HfReSi (P-62m), (10-10) surface by DFT-r2SCAN → surface energy per unit area 3.0 J/m²
Mg3Pd3Sn (#65) by DFT-r2SCAN → hyperbolic bandwidth 0.00 eV, average interband ε₂ between 800 and 2500 nm 33
zinc-blende GaAs (F-43m), As on Ga's site next to Be on Ga's site by DFT-HSE06 → (0/+) charge transition level above the VBM 0.74 eV, (0/+) charge transition level below the CBM 0.61 eV, (-/0) charge transition level above the VBM 1.10 eV, (-/0) charge transition level below the CBM 0.25 eV
KAgCO3 (potassium silver carbonate) (#73) by DFT-HSE06 → formation energy -1.4 eV/atom